When Y2Ni3AuGa4 in P-4m2 is calculated with r2SCAN, the site moments (Au) is 0.04 μB.
We ran r2SCAN+U on Tl3Cu2CrF9 in C2/m and found that its site moments (Cu) is 0.42 μB and its site moments (Cr) is 2.42 μB.
When Pd2Pt7 in P-31m is calculated with r2SCAN, the site moments (Pd) is 0.17 μB.
We ran r2SCAN+U on Rb2UI4Cl2 in C2/m and found that its site moments (U) is 1.90 μB and its site moments (Cl) is -0.04 μB.
When VWMoRu in F-43m is calculated with r2SCAN, the site moments (V) is 0.55 μB, the site moments (W) is 0.08 μB, the site moments (Mo) is -0.14 μB and the site moments (Ru) is -0.03 μB.
When Fe4CoIr in C2/m is calculated with r2SCAN, the site moments (Co) is 2.01 μB and the site moments (Ir) is 0.82 μB.
We ran r2SCAN on SrPa2F11 in Ibam and found that its site moments (Pa) is 0.40 μB.
We ran r2SCAN+U on NaPu2F8 in P-1 and found that its site moments (Pu) is 4.02 μB.
When YMnB in P4/nmm is calculated with r2SCAN+rVV10, the site moments (Mn) is 2.09 μB and the site moments (B) is -0.15 μB.
We ran r2SCAN on dimanganese arsenide in Pnma and found that its site moments (As) is 0.04 μB.
We ran r2SCAN+U+rVV10 on NaPuVCl6 in P-31c and found that its site moments (V) is 2.48 μB.
We ran r2SCAN+U on TlCeSn2Br8 in P2/m and found that its site moments (Ce) is 1.01 μB.
Experimentally, YNiO3 (monoclinic perovskite, P21/c) has an ordered moment of 0.7 μB (for Ni, Ni4+ site of charge-disproportionated structure). We ran r2SCAN+U on YNiO3 in R-3c and found that its site moments (Ni) is 1.15 μB and its site moments (O) is -0.07 μB.
When MoNi14Al in P4/mmm is calculated with r2SCAN, the site moments (Mo) is -0.06 μB and the site moments (Al) is -0.03 μB.
We ran r2SCAN+U+rVV10 on TlMgFe2Cl8 in P-1 and found that its site moments (Fe) is 3.71 μB.
When La3TiSe6 in Cmc21 is calculated with r2SCAN+rVV10, the site moments (Ti) is 0.76 μB.